First-principles data

[LDA] MgTe2 in I4/mcm: cell volume = 311.2 Å³, number of formula units Z = 4
[r2SCAN] AsCuGeHf in No. 129: unit cell volume = 130.8 Å³, number of atoms in the cell = 8, volume per atom = 16.35 Å³
[rev-vdW-DF2] C11b Ni2Ta: unit cell volume = 78.11 Å³, number of formula units Z = 2
[MACE-MPA-0 (machine-learned potential)] Ge2K2O7Sr2 in No. 147: volume of the unit cell (13 atoms) = 256.1 Å³
[r2SCAN] CrNi6Ga in P4/mmm: unit cell volume (Z = 1) = 87.76 Å³
[r2SCAN-L] NiPdScZn in No. 216: cell volume (16 atoms) = 238.2 Å³
[PET-OMat-S (machine-learned potential)] AsAu2BiSr2 in No. 38: unit cell volume = 338.6 Å³, number of atoms in the cell = 12
[MEAM (force field)] Cr4Ni in No. 69: cell volume V = 234.7 Å³, number of formula units Z = 4
[Stillinger-Weber (force field)] Cd3S2Te in No. 44: conventional cell volume = 331.0 Å³, number of atoms in the cell = 12
[rigid-ion Morse (force field)] GeO4Si in No. 14: unit cell volume = 106.5 Å³, number of atoms in the cell = 12
[r2SCAN] Br2Cl4Cs2Hf in No. 139: unit cell volume (18 atoms) = 606.9 Å³, volume per atom = 33.72 Å³
[r2SCAN] NTc3 in No. 164: cell volume V (8 atoms) = 95.44 Å³
[PET-MAD-S 1.6 (machine-learned potential)] AgInLi2 in No. 216: unit-cell volume (16 atoms) = 280.6 Å³
[r2SCAN+rVV10] LiCuIn2Se4 in I-4: cell volume V = 398.6 Å³, number of formula units Z = 2
[MACE-MPA-0 (machine-learned potential)] Cu2O4Si in No. 141 (remark: doubtful: it relaxed to a cell whose proportions differ from the given one's by over 8%): volume of the conventional unit cell = 327.4 Å³, number of atoms in the cell = 28
[r2SCAN] B3Hf18Mo8 in No. 12: unit-cell volume (Z = 2) = 1084 Å³, volume per atom = 18.69 Å³
[r2SCAN] NaScS2 in R-3m: conventional cell volume (hexagonal axes) = 241.1 Å³, number of atoms in the cell = 12
[HSE06+D3] GeS5Se5Sn4 in No. 8: unit cell volume (30 atoms) = 728.4 Å³, volume per atom = 24.28 Å³
[PET-OMAD-S (machine-learned potential)] thallium chloride in No. 225: volume of the unit cell = 253.8 Å³, number of formula units Z = 4
[r2SCAN] CuAl2-type NiTa2: cell volume = 185.4 Å³, number of atoms in the cell = 12
[SevenNet-l3i5 (machine-learned potential)] Ge3N8Si3 in No. 9: volume of the conventional unit cell = 651.7 Å³, number of formula units Z = 4
[rigid-ion Morse (force field)] Ca2Ge3O8 in No. 12: volume of the conventional unit cell (26 atoms) = 307.6 Å³
[MACE-MPA-0 (machine-learned potential)] C2Cd6PtRu in No. 123: unit-cell volume (10 atoms) = 180.0 Å³, volume per atom = 18.00 Å³
[MACE-MPA-0 (machine-learned potential)] Sc3Si2Zn4 in No. 189: volume of the unit cell = 150.7 Å³, number of formula units Z = 1